First-principles data

At the hybrid DFT (HSE06) level, InP (indium phosphide) shows a unit-cell volume of 205.8 Å³ and a number of atoms in the cell of 8.
At the r²SCAN+rVV10 level, monoclinic SnMoSe3Te (space group Pm) shows a unit-cell volume of 149.8 Å³ and a number of formula units Z of 1.
According to DFT (r2SCAN), MgAgP (space group P-43m) has a unit-cell volume (Z = 4) of 217.0 Å³.
According to r²SCAN+rVV10, orthorhombic TlScO2 (space group Pmmn) has a unit-cell volume of 129.3 Å³ and a number of atoms in the cell of 8.
At the Stillinger-Weber (force field) level, monoclinic Cd3HgSSe2Te (space group Cm) shows a unit-cell volume (16 atoms) of 455.1 Å³.
According to DFT (r2SCAN), orthorhombic MgAl2SiAs4 (space group Pmc21) has a unit-cell volume (Z = 4) of 740.5 Å³ and a volume per atom of 23.14 Å³.
At the r²SCAN+U level, monoclinic Bi7Cu16TaO32 (space group C2) shows a unit-cell volume (112 atoms) of 1272 Å³.
According to SCC-DFTB (tight binding), Ag (silver) has a unit-cell volume of 77.04 Å³ and a number of atoms in the cell of 4.
According to PET-OMAD-S+D3(BJ) (machine-learned potential), tetragonal Bi3S3O2 (space group I4/mmm) has a unit-cell volume of 627.9 Å³, a number of formula units Z of 4 and a volume per atom of 19.62 Å³.
At the DFT (r2SCAN) level, trigonal KTi13Ta3C11O8 (space group P3m1) shows a unit-cell volume of 454.0 Å³ and a number of atoms in the cell of 36.
At the DFT-PBEsol level, monoclinic Mg2Sn2P3As (space group C2) shows a unit-cell volume (16 atoms) of 407.3 Å³.
According to MACE-MPA-0 (machine-learned potential), tetragonal V2NbMo (space group P4/mmm) has a unit-cell volume (4 atoms) of 60.61 Å³.
According to GFN1-xTB (tight binding), tetragonal ordered Ge0.8Sn0.2 (space group I-4m2) has a unit-cell volume (20 atoms) of 516.0 Å³.
At the DFT-PBEsol level, tetragonal SrAu2Zn2 (space group I4/mmm) shows a unit-cell volume of 207.8 Å³ and a number of formula units Z of 2.
According to hybrid DFT (HSE06), SrCO3 (space group R3m) has a unit-cell volume (hexagonal axes) of 196.6 Å³ and a number of atoms in the cell of 15.
According to DFT-PBEsol, trigonal HfNbMoN3 (space group P312) has a unit-cell volume of 128.1 Å³ and a number of formula units Z of 2.